BiSb2As5Te6 in No. 6 by LC-ωPBE (remark: doubtful: it includes the strain energy of another functional's geometry) => mixing energy relative to Bi3As5Te6 and Sb3As5Te6 in the Pm structure 15.61 meV atom⁻¹